DFT results

Q: What does r2SCAN+U give for GaGeMoO$_{6}$ in P4$_{2}$nm?
A: The u$_{rms}$ of Ga along c at 298 K is 0.054 angstrom, the root mean square atomic displacement (Ga, ⊥ c, 298 K) is 0.062 angstrom, the u$_{rms}$ of Ge along c at 298 K is 0.050 angstrom, the root mean square atomic displacement (Ge, ⊥ c, 298 K) is 0.055 angstrom, the u$_{rms}$ of Mo along c at 298 K is 0.047 angstrom and the root mean square atomic displacement (Mo, ⊥ c, 298 K) is 0.052 angstrom.

Q: What does r2SCAN give for LiSr$_{2}$Be(B$_{2}$O$_{5}$)(BO$_{3}$) in P2$_{1}$/c?
A: The √⟨u_a²⟩ of Be at 298 K is 0.089 angstrom, the √⟨u_b²⟩ of Be at 298 K is 0.085 angstrom, the u$_{rms}$ of Be along c at 298 K is 0.090 angstrom, the √⟨u_a²⟩ of B at 298 K is 0.086 angstrom, the √⟨u_b²⟩ of B at 298 K is 0.084 angstrom and the u$_{rms}$ of B along c at 298 K is 0.083 angstrom.

Q: What does r2SCAN give for Sr$_{2}$ZnScO$_{5}$ in Cmc2$_{1}$?
A: The √⟨u_a²⟩ of Sr at 298 K is 0.073 angstrom, the √⟨u_b²⟩ of Sr at 298 K is 0.080 angstrom, the u$_{rms}$ of Sr along c at 298 K is 0.093 angstrom, the √⟨u_a²⟩ of Zn at 298 K is 0.079 angstrom, the √⟨u_b²⟩ of Zn at 298 K is 0.093 angstrom and the u$_{rms}$ of Zn along c at 298 K is 0.096 angstrom.

Q: What does r2SCAN give for Ag$_{4}$MnGe$_{2}$S$_{7}$ in Cc?
A: The √⟨u_a²⟩ of Ag at 298 K is 0.180 angstrom, the √⟨u_b²⟩ of Ag at 298 K is 0.211 angstrom, the u$_{rms}$ of Ag along c at 298 K is 0.182 angstrom, the √⟨u_a²⟩ of Mn at 298 K is 0.134 angstrom, the √⟨u_b²⟩ of Mn at 298 K is 0.134 angstrom and the u$_{rms}$ of Mn along c at 298 K is 0.140 angstrom.

Task: estimate the r2SCAN+U result for La2Co2O5 in Pnma.
Answer: √⟨u_a²⟩ of La at 298 K 0.115 angstrom, √⟨u_b²⟩ of La at 298 K 0.084 angstrom, u$_{rms}$ of La along c at 298 K 0.094 angstrom, √⟨u_a²⟩ of Co at 298 K 0.094 angstrom, √⟨u_b²⟩ of Co at 298 K 0.090 angstrom and u$_{rms}$ of Co along c at 298 K 0.081 angstrom

Q: What does r2SCAN give for orthorhombic perovskite NaMgH$_{3}$?
A: The √⟨u_a²⟩ of Na at 298 K is 0.144 angstrom, the √⟨u_b²⟩ of Na at 298 K is 0.143 angstrom, the u$_{rms}$ of Na along c at 298 K is 0.136 angstrom, the √⟨u_a²⟩ of Mg at 298 K is 0.097 angstrom, the √⟨u_b²⟩ of Mg at 298 K is 0.096 angstrom and the u$_{rms}$ of Mg along c at 298 K is 0.097 angstrom.

Q: What does r2SCAN give for Ca$_{2}$MgTeO$_{6}$ in P2$_{1}$/c?
A: The √⟨u_a²⟩ of Ca at 298 K is 0.079 angstrom, the √⟨u_b²⟩ of Ca at 298 K is 0.079 angstrom, the u$_{rms}$ of Ca along c at 298 K is 0.081 angstrom, the √⟨u_a²⟩ of Mg at 298 K is 0.071 angstrom, the √⟨u_b²⟩ of Mg at 298 K is 0.070 angstrom and the u$_{rms}$ of Mg along c at 298 K is 0.069 angstrom.

Q: What does r2SCAN give for Sr$_{6}$(BP$_{4}$O$_{16}$)(PO$_{4}$) in I$\bar{4}$c2?
A: The u$_{rms}$ of Sr along c at 298 K is 0.086 angstrom, the root mean square atomic displacement (Sr, ⊥ c, 298 K) is 0.100 angstrom, the u$_{rms}$ of B along c at 298 K is 0.082 angstrom, the root mean square atomic displacement (B, ⊥ c, 298 K) is 0.079 angstrom, the u$_{rms}$ of P along c at 298 K is 0.078 angstrom and the root mean square atomic displacement (P, ⊥ c, 298 K) is 0.082 angstrom.